According to GGA-PBE, Nb2WMoO8 (C2/m) has a cell volume of 279.1 Å³ and a number of atoms in the cell of 24. According to r²SCAN, CeCo4P2 (Cmmm) has a cell volume (Z = 2) of 192.4 Å³ and a volume per atom of 13.74 Å³. At the GGA-PBE level, w-BN (P63mc) shows a cell volume (Z = 2) of 23.87 Å³. According to PET-OMAD-S (machine-learned potential), Hf3TiCN3 (P4mm) has a cell volume of 89.21 Å³ and a number of atoms in the cell of 8. At the r2SCAN+D3(BJ)-ATM level, titanium diselenide (TiSe2) (I41/amd) shows a cell volume (Z = 4) of 267.9 Å³. At the r²SCAN level, Mn3Os (P4/mmm) shows a cell volume of 55.36 Å³ and a number of atoms in the cell of 4. According to r²SCAN, germanium disulfide (GeS2) (P41212) has a cell volume of 287.5 Å³ and a number of formula units Z of 4. According to r²SCAN, ZrCrB (P4/nmm) has a cell volume of 77.17 Å³ and a number of atoms in the cell of 6. According to SevenNet-0 (machine-learned potential), cesium uranate (Cs2UO4) (I4/mmm) has a cell volume (14 atoms) of 299.0 Å³. At the r²SCAN level, La3Co4B4N3 (I4/mmm) shows a cell volume (28 atoms) of 336.0 Å³ and a volume per atom of 12.00 Å³. At the PBE+U level, Ca2Mn2SiO7 (P21) shows a cell volume of 312.0 Å³ and a number of formula units Z of 2. At the optB86b-vdW level, B1 praseodymium arsenide shows a cell volume (8 atoms) of 220.7 Å³. At the PET-OMat-S (machine-learned potential) level, MnFe2Ni3 (C2/m) shows a cell volume of 274.2 Å³ and a number of formula units Z of 4. According to GGA-PBEsol, K3Na3Sb2O8 (P2) has a cell volume of 226.6 Å³, a number of formula units Z of 1 and a volume per atom of 14.16 Å³. According to MACE-MPA-0+D3(BJ) (machine-learned potential), CdHg3Te4 (Amm2) has a cell volume of 597.1 Å³ and a number of formula units Z of 2. At the r2SCAN+rVV10 level, K3Tb3HfS8 (R-3m) shows a cell volume (hexagonal axes) of 1194 Å³, a number of formula units Z of 3 and a volume per atom of 26.54 Å³.